Computed values

[HISS] Zr6Ti4CuAg (I4/mmm): near-Fermi-level density of states (DOS, window half-width ≈ 0.4 eV) = 0.753 states/eV per atom
[r²SCAN] RbScTe2 (P63/mmc, No. 194), under biaxial strain of +1.6% in the (0001) plane, other dimensions fixed: minimum optical phonon frequency ω_min at the Γ point (imaginary modes negative) = 30.16 cm⁻¹, mean electronic dielectric constant ε∞ = 6.743, long-wavelength refractive index n∞ averaged over polarisation directions = 2.597
[r²SCAN] HfAu3 (R-3m, No. 166): near-Fermi-level density of states (DOS, window half-width ≈ 0.4 eV) = 0.893 states/eV per atom
[HSE06] TiTaAu (P4/nmm, No. 129): average volume per atom = 17.2 Å³/atom
[PBEsol] tetragonal yttrium disilicide: modulus of rigidity = 24 GPa, Young's modulus = 67 GPa
[r²SCAN] Ag2AsHSe4 (P1, No. 1): VB1–VB2 splitting = 0.41 eV
[r²SCAN] Co3RhIr2 (P-62m, No. 189): formation energy per atom = 0.01 eV per atom
[r²SCAN] Fe8Ni (I4/mmm, No. 139), (210) face: surface energy per unit area = 2.63 J m-2